Compound; Space group; Case; Method; Remark; Result; measured
Na2Sr3NpO6; C2/m; -; r2SCAN meta-GGA; -; "cohesive energy 5.20 eV/atom; density 5.71 g/cm³; formation energy with spin-orbit coupling -2.789 eV/atom"; -
cubic magnesium stannide; -; -; r²SCAN+D4; -; energy of formation -0.3 eV/atom; formation enthalpy -18.3 kcal/mol (298 K)
potassium manganese neptunium telluride KMnNpTe3; P21/m, no. 11; -; r²SCAN+rVV10; -; "nearest neighbours (Mn–Te) 2.68 Å; nearest neighbours (Np–Te) 3.12 Å; nearest neighbours (K–Te) 3.50 Å"; -
intermetallic TiMnRuGa; F-43m, no. 216; -; r²SCAN+rVV10; -; "shear modulus 55 GPa; Young's modulus 147 GPa"; -
LiBH4; Pnma; -; B3LYP; -; energy of formation -0.4 eV/atom; formation enthalpy -44.6 kcal/mol (single crystal, 298 K)
intermetallic Mn3Pt; Pm-3m, no. 221; rhenium substitutional on manganese, 1 in 24; DFT (PBEsol); doubtful: the cells may be in different spin or electronic states, so their differences needn't come from the stated change; net spin moment of the cell 9.697 μB; -
cubic CuBr(110) deposited on tetragonal InGaP2(100) [zincblende (110)]; -; -; r²SCAN+rVV10; -; "work of separation 1.10 J/m²; shortest distance across 2.17 Å; interface dipole 0.19 eV"; -
Ca2SiS4 (calcium thiosilicate); Pnma, no. 62; silicon-on-sulfur antisite defect, site 8d at 0.17 0.54 0.27; HSE06 hybrid DFT; further charges may be stable; "transition level above valence band (0/-1) 3.00 eV; transition level below conduction band (0/-1) 1.26 eV; transition level above valence band (-1/-2) 3.74 eV; transition level below conduction band (-1/-2) 0.51 eV"; -
cubic MgO(100) deposited on cubic MgSe(100); -; -; r²SCAN+rVV10; -; "work of separation 0.46 J/m²; shortest distance across 2.05 Å; interface dipole -0.68 eV"; -
ordered Sr0.5Ca0.5TiN2; P4mm, no. 99; -; PET-OMat-S (machine-learned potential); -; "elastic constant C44 48.90 GPa; Poisson's ratio (Hill average) 0.330"; -
CoAs2; Pnnm; -; HSE06 + spin-orbit coupling; -; "undoped conductivity over relaxation time (300 K) 330 ×10¹⁸ per Ω m s; undoped conductivity over relaxation time (600 K) 330 ×10¹⁸ per Ω m s; undoped conductivity over relaxation time (900 K) 340 ×10¹⁸ per Ω m s"; -
titanium cobalt hydride Ti2CoH2; I4/mmm, no. 139; -; MS-PBEl; -; volume 10 Å³/atom; -